crystal, space group, functional, result
Cr₃GaCN, P3̄m1, DFT (r2SCAN), "electrons per atom (filled shells, C 2p) 3.2; band centre from the Fermi level (filled shells, C 2p) -4.41 eV; electrons per atom (filled shells, N 2p) 4.2; band centre from the Fermi level (filled shells, N 2p) -5.67 eV"
Ge3SiTe4, Pmn21, r²SCAN+rVV10, "electrons per atom (filled shells, Te 5p) 4.1; band centre from the valence band top (filled shells, Te 5p) -3.51 eV"
Na₅LiFe₂(CO₃)₂(PO₄)₂, Pm, r²SCAN+U, "electrons per atom (filled shells, Fe 3d) 6.2; band centre from the valence band top (filled shells, Fe 3d) -3.29 eV; electrons per atom (filled shells, C 2p) 1.4; band centre from the valence band top (filled shells, C 2p) -7.47 eV; electrons per atom (filled shells, P 3p) 1.1; band centre from the valence band top (filled shells, P 3p) -6.59 eV"
Zr₃Rh₂Au₃, P6̄2m, DFT (r2SCAN), "electrons per atom (filled shells, Zr 4d) 3.0; band centre from the Fermi level (filled shells, Zr 4d) -2.75 eV; electrons per atom (filled shells, Rh 4d) 8.3; band centre from the Fermi level (filled shells, Rh 4d) -3.02 eV; electrons per atom (filled shells, Au 5d) 9.6; band centre from the Fermi level (filled shells, Au 5d) -4.94 eV"
Cs₃Pb₂(CO₃)₃I, C2/m, DFT (r2SCAN), "electrons per atom (filled shells, Cs 5p) 6.0; band centre from the valence band top (filled shells, Cs 5p) -7.03 eV; electrons per atom (filled shells, Pb 6s) 1.8; band centre from the valence band top (filled shells, Pb 6s) -5.72 eV; electrons per atom (filled shells, Pb 6p) 1.1; band centre from the valence band top (filled shells, Pb 6p) -2.99 eV"
CrMnIrSi, F4̄3m, DFT (r2SCAN), "electrons per atom (filled shells, Cr 3d) 5.3; band centre from the Fermi level (filled shells, Cr 3d) -2.77 eV; electrons per atom (filled shells, Mn 3d) 5.6; band centre from the Fermi level (filled shells, Mn 3d) -3.53 eV; electrons per atom (filled shells, Ir 5d) 8.1; band centre from the Fermi level (filled shells, Ir 5d) -4.42 eV"
Fr₃OsF₇, P4/mbm, DFT (r2SCAN), "electrons per atom (filled shells, Os 5d) 5.4; band centre from the valence band top (filled shells, Os 5d) -4.06 eV; electrons per atom (filled shells, F 2p) 5.6; band centre from the valence band top (filled shells, F 2p) -5.25 eV"
HgAsO₃, P3̄1m, DFT (r2SCAN), "electrons per atom (filled shells, O 2p) 5.0; band centre from the valence band top (filled shells, O 2p) -3.15 eV"
FePS, Pmn2₁, DFT (r2SCAN), "electrons per atom (filled shells, Fe 3d) 6.9; band centre from the Fermi level (filled shells, Fe 3d) -2.26 eV; electrons per atom (filled shells, P 3p) 3.4; band centre from the Fermi level (filled shells, P 3p) -4.29 eV; electrons per atom (filled shells, S 3p) 4.4; band centre from the Fermi level (filled shells, S 3p) -5.01 eV"
LaZnGeF, P4/nmm, DFT (r2SCAN), "electrons per atom (filled shells, Ge 4s) 1.5; band centre from the Fermi level (filled shells, Ge 4s) -8.79 eV; electrons per atom (filled shells, Ge 4p) 3.6; band centre from the Fermi level (filled shells, Ge 4p) -2.67 eV; electrons per atom (filled shells, F 2p) 5.5; band centre from the Fermi level (filled shells, F 2p) -7.53 eV"
La₂Ni₃PtAs₄, P4̄m2, DFT (r2SCAN), "electrons per atom (filled shells, La 5d) 2.3; electrons per atom (filled shells, La 4f) 0.2; band centre from the Fermi level (filled shells, La 4f) -2.10 eV; electrons per atom (filled shells, Ni 3d) 8.9; band centre from the Fermi level (filled shells, Ni 3d) -2.10 eV; electrons per atom (filled shells, Pt 5d) 8.9"
LaAg₁₀Zn₂, Fmmm, DFT (r2SCAN), "electrons per atom (filled shells, Zn 3d) 10; band centre from the Fermi level (filled shells, Zn 3d) -7.64 eV"
NaNdO₂, I4₁/amd, DFT (r2SCAN), "electrons per atom (filled shells, Nd 5d) 1.3; band centre from the valence band top (filled shells, Nd 5d) -1.79 eV; electrons per atom (filled shells, O 2p) 5.0; band centre from the valence band top (filled shells, O 2p) -1.22 eV"
Er₃Fe₅O₁₂ garnet, -, r²SCAN+U, "electrons per atom (filled shells, Er 5d) 1.2; band centre from the valence band top (filled shells, Er 5d) -3.38 eV; electrons per atom (filled shells, Fe 3d) 5.7; band centre from the valence band top (filled shells, Fe 3d) -5.35 eV; electrons per atom (filled shells, O 2p) 5.1; band centre from the valence band top (filled shells, O 2p) -2.74 eV"
LaAs₅, P2₁/m, DFT (r2SCAN), "electrons per atom (filled shells, As 4p) 3.3; band centre from the valence band top (filled shells, As 4p) -3.70 eV"
ScZrPdAu, Pmm2, DFT (r2SCAN), "electrons per atom (filled shells, Au 5d) 9.5; band centre from the Fermi level (filled shells, Au 5d) -5.25 eV"